DFT results

Q: What does PBEsol give for Sm5CuBi3 (space group P63/mcm) (remark: 4f moments left out)?
A: The net magnetic moment per f.u. is 0.00 Bohr magnetons.

Q: What does v2-sregTM give for Hf2CrIr2CuGa2 (space group P-4m2) (remark: another spin order may be lower)?
A: The total spin moment per formula unit is 1.85 μB.

Task: estimate the r2SCAN result for orthorhombic Co$_{8}$H (space group Cmmm, no. 65).
Answer: magnetic moment per formula unit 14.61 μB

Q: What does r2SCANh give for rhombohedral Ga$_{28}$As$_{6}$P$_{21}$N (space group R3, no. 146)?
A: The net magnetic moment per f.u. is 0.00 Bohr magnetons.

Q: What does HSE06 give for tetragonal distrontium iridium tetroxide (space group I4/mmm, no. 139)?
A: The magnetic moment per formula unit is 1.00 μB.

Task: estimate the r2SCAN+rVV10 result for triclinic NbTaO$_{2}$Cl$_{4}$ (space group P$\bar{1}$, no. 2).
Answer: net moment 0.00 μB/formula unit

Task: estimate the PBE+U result for rhombohedral Mn$_{3}$ZrBa$_{4}$O$_{12}$ (space group R$\bar{3}$m, no. 166) (remark: other calculations of this phase find no net moment).
Answer: net magnetic moment 3.0 μB per formula unit

Task: estimate the PBE result for pyrite-type MgSe2 (space group Pa-3).
Answer: total magnetization 0.00 μB per formula unit

Task: estimate the r2SCAN result for tetragonal Ni$_{5}$B$_{3}$ (space group I4/mcm, no. 140).
Answer: net magnetic moment 0.00 μB per formula unit

Task: estimate the r2SCAN result for TmPaO4 (space group P4/mmm) (remark: 4f moments left out).
Answer: total magnetic moment per formula unit 0.00 μB

Q: What does SCAN give for tetragonal bilayer strontium ruthenate?
A: The magnetic moment is 4.00 μB per formula unit.

Q: What does PBEsol give for tetragonal SnRuPb$_{2}$O$_{6}$ (space group P4/mmm, no. 123) (remark: another spin order may be lower)?
A: The magnetic moment is 1.26 μB/formula unit.

Q: What does r2SCAN give for trigonal CoFe$_{5}$Zr$_{2}$Hf (space group P$\bar{3}$m1, no. 164)?
A: The net magnetic moment is 10.59 μB per formula unit.

Q: What does HSE06 give for Ti4WCu3 (space group P4/mmm) (remark: another spin order may be lower)?
A: The total magnetic moment is 3.32 μB per formula unit.

Task: estimate the r2SCAN result for monoclinic AlGaCu$_{2}$Se$_{4}$ (space group Pc, no. 7).
Answer: total magnetic moment per formula unit 0.00 μB

Task: estimate the PBEsol result for hexagonal Ru$_{2}$Ca (space group P6$_{3}$/mmc, no. 194).
Answer: net moment per formula unit 0.00 μB

Q: What does r2SCAN give for orthorhombic ScZnKTe$_{3}$ (space group Cmcm, no. 63)?
A: The total magnetization is 0.00 μB per formula unit.

Q: What does HSE06 give for cubic Mn$_{3}$MgO$_{4}$ (space group P$\bar{4}$3m, no. 215)?
A: The net moment is 0.00 μB/formula unit.

Task: estimate the HSE06 result for orthorhombic chromium orthovanadate (space group Imma, no. 74) (remark: other calculations of this phase find no net moment).
Answer: net moment per formula unit 3.0 μB

Q: What does PBE give for RbIrTe2 (space group R-3m)?
A: The net moment per formula unit is 0.00 μB.

Task: estimate the r2SCAN result for tetragonal GaFeTi$_{2}$ (space group P4/mmm, no. 123).
Answer: magnetic moment 0.00 μB per formula unit

Q: What does r2SCAN+U give for Ca2WMoO6 (space group P21/c)?
A: The magnetic moment is 0.00 μB/formula unit.

Q: What does WC give for cubic RuSr$_{2}$BO$_{6}$ (space group Fm$\bar{3}$m, no. 225) (remark: not the ground state)?
A: The magnetic moment is 1.50 μB per formula unit.

Task: estimate the r2SCAN result for trigonal Ta$_{4}$Zn$_{2}$LaBa$_{5}$O$_{18}$ (space group P3, no. 143) (remark: the magnetic order is undecided).
Answer: total magnetic moment 0.82 μB/formula unit